Calculated properties

Cl2I3In4 [C2/m, no. 12] was studied in r²SCAN+rVV10, where its energy of formation equals -0.70 eV/atom. F4O2OsRb2 [C2/m, no. 12] was studied in DFT-r2SCAN, where its energy of formation equals -2.24 eV/atom. Co8Hf2NbSc [R3m, no. 160] was studied in DFT-PBEsol, where its energy of formation equals -0.34 eV/atom. Within DFT-r2SCAN, Dy2Li3Se6Tm [C2/m, no. 12] is found to have an energy of formation of -1.96 eV/atom. B2 FeCo [Pm-3m] was studied in DFT-r2SCAN, where its energy of formation equals -0.22 eV/atom. AgMoRhW [Pmmm, no. 47] was studied in MACE-MPA-0 (machine-learned potential), where its energy of formation equals 0.33 eV/atom. MgNb2O4 [Pnnm, no. 58] was studied in DFT-r2SCAN, where its energy of formation equals -2.75 eV/atom. Within DFT-r2SCAN, YAuPb [F-43m] is found to have an energy of formation of -0.82 eV/atom. Within DFT-r2SCAN, Mg2CdAs2 [P3m1] is found to have an energy of formation of -0.56 eV/atom. As2BaMoO8 [P-3, no. 147] was studied in r²SCAN+U, where its energy of formation equals -2.01 eV/atom. C2GeN2S2 [P-1, no. 2] was studied in r²SCAN+rVV10, where its energy of formation equals 0.16 eV/atom. Co2Ga4Ti3 [C2/m, no. 12] was studied in DFT-r2SCAN, where its energy of formation equals -0.43 eV/atom.